Calculated properties

At the DFT-PBEsol level, Fe$_{4}$AsP$_{3}$Te$_{4}$ in P1, triclinic shows a cell volume of 196.9 Å³ and a number of formula units Z of 1. According to rVV10, B2 FeCo has a cell volume (2 atoms) of 23.29 Å³.